* YAgTe2 (P-3m1): r2SCAN meta-GGA cell volume 115.6 Å³, number of formula units Z 1
* BiYNaI (P4/mmm): DFT (PBE) cell volume (4 atoms) 130.0 Å³, volume per atom 32.50 Å³
* ZrZn11 (I41/amd): r2SCAN meta-GGA cell volume (Z = 4) 704.2 Å³, volume per atom 14.67 Å³
* TbTiVN4 (P4122): r2SCAN meta-GGA cell volume 343.8 Å³, number of atoms in the cell 28
* Na2Sn2O3 (Pmc21): r2SCAN meta-GGA cell volume 248.6 Å³, number of formula units Z 2
* ReW$_{3}$Zr$_{2}$ (P6$_{3}$/mmc): r2SCAN meta-GGA cell volume 218.9 Å³, number of formula units Z 2
* Be$_{8}$Zn$_{2}$PoTe$_{9}$ (Pm): r²SCAN+rVV10 cell volume 475.8 Å³, number of atoms in the cell 20, volume per atom 23.79 Å³
* V$_{2}$TiO$_{6}$ (C2/m): r²SCAN+U cell volume 191.0 Å³, number of formula units Z 2
* rutile FeF$_{2}$ (P4$_{2}$/mnm): r2SCAN meta-GGA cell volume (6 atoms) 71.94 Å³, volume per atom 11.99 Å³
* cubic Laves phase Al$_{2}$La (Fd$\bar{3}$m): r2SCAN meta-GGA cell volume (Z = 8) 536.4 Å³
* LaY2AlO6 (P3m1): MACE-MPA-0 (machine-learned potential) cell volume 133.2 Å³, number of formula units Z 1
* ScPO$_{4}$ (I$\bar{4}$): DFT (PBE) cell volume 265.0 Å³, number of atoms in the cell 12